DFT results

Q: What does r2SCAN meta-GGA give for Ca₂Cu₂O₅ (space group Pna2₁)?
A: The heat of formation is -1.87 eV atom⁻¹.